According to r²SCAN, InRuScY (P4mm, #99) has a states at the Fermi level per eV per atom of its element (Y 4d) of 0.42, a states at the Fermi level per eV per atom of its element (Sc 3d) of 0.30, a states at the Fermi level per eV per atom of its element (Ru 4d) of 0.28, a states at the Fermi level per eV per atom of its element (In 5s) of 0.023 and a states at the Fermi level per eV per atom of its element (In 5p) of 0.37.
According to r²SCAN with HSE06 band edges, a N_O center in low clinoenstatite MgO3Si (atomic position 4e: 0.39, 0.22, 0.51) has a transition level above valence band (+1/0) of 0.85 eV, a transition level below conduction band (+1/0) of 5.88 eV, a transition level above valence band (0/-1) of 2.86 eV and a transition level below conduction band (0/-1) of 3.87 eV.
According to GGA-PBEsol, Ca2I6InK (R3, #146) has an electron effective mass of 0.80 m_e.
At the r²SCAN level, Bi2(SO4)(TeO3)2 (C2/c) shows a calculated band gap of 4.05 eV.
According to r²SCAN+rVV10 with HSE06 band edges, the rock-salt LaBi(100)/tetragonal Ga2AsP(100) [zincblende (110)] interface (remark: this method failed a lab check: a barrier's change between two metals on one substrate) has an electron barrier of 0.939 eV and a hole barrier of 0.821 eV.
According to LDA, AgSTl (P-6m2, #187) has a volume of 22.1 Å³/atom.
According to r²SCAN, Ac2BiHO (I-4m2) has a formation energy of -1.94 eV/atom.
According to a dielectric-dependent hybrid + SOC, BiScO3/Ba0.5Sr0.5TiO3 on a (001) BiScO3 substrate has a hole barrier from the first layer into the second of 0.538 eV, a calculated first layer's gap of 3.488 eV and a calculated second layer's gap of 3.171 eV.
According to r²SCAN+U+rVV10, Br3KV (P6_3/mmc, #194) has a quadrupole coupling size (V) of 0.328 MHz, a highest NQR line (V) of 0.070 MHz, a field gradient Vzz (Br) of -11.9 ×10²¹ V/m², a field gradient's asymmetry (Br) of 0.56, a quadrupole coupling size (Br) of 88.6 MHz and a highest NQR line (Br) of 46.5 MHz.
At the r²SCAN level, C4Ca3Co (C2/m, #12) ((100) in-plane biaxial strain of -0.5%) (remark: without LO-TO splitting) shows a highest zone-center phonon of 1647 cm-1.
According to r²SCAN + SOC, AlGeNa (P4/nmm, #129) (remark: The undoped crystal's own electrons and holes change the coefficient by 10 μV/K or more up to 10²⁰ per cm³ at 300 K, up to 10²¹ at 600 K and up to 10²¹ at 900 K, and the second set's often at heavier doping and lower temperature too. Those values hang on the overlap, and on giving electrons and holes the same relaxation time. r2SCAN can close a real gap. HSE06 gives these bands no gap) has a undoped conductivity over relaxation time (a, 300 K) of 56 ×10¹⁸ per Ω m s, a undoped conductivity over relaxation time (a, 600 K) of 63 ×10¹⁸ per Ω m s, a undoped conductivity over relaxation time (a, 900 K) of 72 ×10¹⁸ per Ω m s, a undoped conductivity over relaxation time (c, 300 K) of 2.2 ×10¹⁸ per Ω m s, a undoped conductivity over relaxation time (c, 600 K) of 1.8 ×10¹⁸ per Ω m s and a undoped conductivity over relaxation time (c, 900 K) of 1.6 ×10¹⁸ per Ω m s.
At the rVV10 level, HISeTi (Cm, #8) shows a volume of 19.2 Å³/atom.
At the r²SCAN level, Au9In2Sr (R-3m, #166) shows a resistivity times mean free path along worst axis of 20.2 ×10⁻¹⁶ Ω m².
According to HSE, SiO2/Si(001) graded interface with P substituted for Si (1.69 × 10¹⁴ atoms per square centimeter) (remark: includes band bending; an idealized interface; this method failed its lab check) has a potential step from the dopant (rise of SiO2's bands against Si's) of -0.60 eV.
At the r²SCAN level, CuGaMg3PtY3 (P-6, #174) shows a states at the Fermi level per eV per atom of its element (Y 4d) of 1.39, a states at the Fermi level per eV per atom of its element (Pt 5d) of 0.14, a states at the Fermi level per eV per atom of its element (Cu 3d) of 0.086, a states at the Fermi level per eV per atom of its element (Ga 4s) of 0.028 and a states at the Fermi level per eV per atom of its element (Ga 4p) of 0.73.
According to r²SCAN + SOC, Ga4SrTe7 (Pmn2_1, #31) has a r2SCAN gap with the coupling of 1.30 eV.
As measured, O4SnW (phase not stated) has a formation enthalpy of -1163 kJ/mol (298 K). According to r²SCAN, O4SnW (Pnna, #52) has a formation energy of -2.02 eV/atom.
According to r²SCAN+rVV10, Fe4S2Se3Sn (P1, #1) has a largest atomic moment of 3.01 μB and a lead of parallel spins over the best other order of -343 meV per magnetic atom.
According to r²SCAN with HSE06 band edges, interstitial Li in Ca3N2 (R-3c) (in the growth that favours it most) has a formation energy with Fermi level in mid gap of 0.69 eV.
At the r²SCAN level, AuIn2Sc (P4/mmm, #123) shows a states at the Fermi level of 0.44 per eV per atom.
At the r²SCAN level, TlInF4 (C2/c) shows a hole mass (at 8° from c) of 1.1 m_e, a hole mass (along b) of 2.2 m_e and a hole mass (at 8° from the normal to the bc plane) of 6.6 m_e.
According to r²SCAN, CoNi2Pd (R3m) has an interband ε2 (3 eV) of 11 and an interband ε2 (5 eV) of 4.6.
At the r²SCAN level, AlPd2Zr2 (P4/mbm, #127) shows a mean Bader basin volume (Zr) of 14.3 Å³, a mean Bader basin volume (Pd) of 23.1 Å³ and a mean Bader basin volume (Al) of 18.1 Å³.
At the r²SCAN+rVV10 level, tetragonal TiAl3(001)/cubic CdS(100) (remark: this method failed a lab check: work of separation) shows a work of separation of 2.25 J/m².